Calculated properties

1. Bi$_4$I$_3$Br (No. 8): r²SCAN+rVV10 hole effective mass in the heaviest direction 6.85 m_e, VB1–VB2 splitting at the VBM 0.43 eV, minimum energy separation to the next conduction band for states near the CBM 0.40 eV, smallest energy separation to the next band among states near the valence band maximum 0.31 eV, mean effective mass m* of the heavier charge carrier 0.81 m_e